Computed values

AlAuGeTe4 in I-4; HSE06+D3; computed minimum direct energy gap: 1.42 eV; crystallographic density Dx: 6.65 g/cm3; energy relative to competing phases: 21 meV/atom
VTiBiKO6 in Pma2; HSE06; computed minimum direct energy gap: 3.36 eV
MgPo in R-3m; HSE06; computed minimum direct energy gap: 1.03 eV
Al4Bi2BaO12 in I4/m; HSE06; computed minimum direct energy gap: 3.34 eV; computed Eg (with SOC): 3.38 eV; computed smallest same-k valence-to-conduction gap with SOC: 3.38 eV
ZrBaF6 in P21/c; r²SCAN; computed minimum direct energy gap: 7.29 eV
IrHgSr2O6 in R-3; HSE06; computed minimum direct energy gap: 1.70 eV
BeGaAsTe in P3m1; r2SCAN+rVV10; computed minimum direct energy gap: 1.17 eV
CuIrHf2Ge2 in I-42d; HSE06; computed minimum direct energy gap: 0.90 eV; crystallographic density Dx: 11.52 g/cm3; energy relative to competing phases: 79 meV/atom
EuLi2GeSe4 in I-42m; HSE06; computed minimum direct energy gap: 1.87 eV
Fe2LaRaO5 in Pmma; r²SCAN; computed minimum direct energy gap: 0.67 eV
LiVH2P2O8 in P21212; r2SCAN+U+rVV10; computed minimum direct energy gap: 1.41 eV
LaRhO3 in Imma; HSE06; computed minimum direct energy gap: 2.08 eV; computed Eg (with SOC): 2.08 eV [measured: LaRhO3 (Pnma): band gap = 1.6 eV, band gap = 1.35 eV]